{"compound": "Hf3NiAu2Zn3", "space_group": "P-62m", "method": "r²SCAN", "occupation n_3d per Zn atom": 9.9, "mean energy of the filled zinc 3d states measured from the Fermi level [eV]": -7.27}